DFT results

AgPdTi (space group I4mm) | r²SCAN | interband ε2 (3 eV): 15 | interband ε2 (5 eV): 7.8
Sn₃Mg₄Ba₂Sb (space group P4̄m2) | r²SCAN | interband ε2 (3 eV): 19 | interband ε2 (5 eV): 5.2
Al₂GaZnLa (space group I4̄m2) | r²SCAN | interband ε2 (0.5 eV): 82 | interband ε2 (0.75 eV): 51 | interband ε2 (1 eV): 43 | interband ε2 (1.25 eV): 37 | interband ε2 (1.5 eV): 33 | interband ε2 (2 eV): 30
W (space group Im-3m) | r²SCAN | interband ε2 (3 eV): 19 | interband ε2 (5 eV): 19
Au₄Ca₂Sr (space group Immm) | r²SCAN | interband ε2 (3 eV): 6.1 | interband ε2 (5 eV): 4.5
AuPdHf (space group I4mm) | r²SCAN | interband ε2 (0.5 eV): 0.62 | interband ε2 (0.75 eV): 4.0 | interband ε2 (1 eV): 7.3 | interband ε2 (1.25 eV): 16 | interband ε2 (1.5 eV): 11 | interband ε2 (2 eV): 7.1
RhMoV₂ (space group P4/mmm) | r²SCAN | interband ε2 (3 eV): 24 | interband ε2 (5 eV): 11
SnIr₂Mg₈ (space group Immm) | r²SCAN | interband ε2 (0.5 eV): 91 | interband ε2 (0.75 eV): 61 | interband ε2 (1 eV): 41 | interband ε2 (1.25 eV): 29 | interband ε2 (1.5 eV): 23 | interband ε2 (2 eV): 16
AuAgTiMg (space group F4̄3m) | r²SCAN | interband ε2 (3 eV): 12 | interband ε2 (5 eV): 16
CuPt₃La₂ (space group Fmmm) | r²SCAN | interband ε2 (0.5 eV): 46 | interband ε2 (0.75 eV): 29 | interband ε2 (1 eV): 17 | interband ε2 (1.25 eV): 9.7 | interband ε2 (1.5 eV): 11 | interband ε2 (2 eV): 20
CaCo2Si (space group R-3m) | r²SCAN | interband ε2 (0.5 eV): 18 | interband ε2 (0.75 eV): 13 | interband ε2 (1 eV): 10 | interband ε2 (1.25 eV): 14 | interband ε2 (1.5 eV): 13 | interband ε2 (2 eV): 15
Ca2PdSn2 (space group P4/mbm) | r²SCAN | interband ε2 (3 eV): 7.1 | interband ε2 (5 eV): 6.2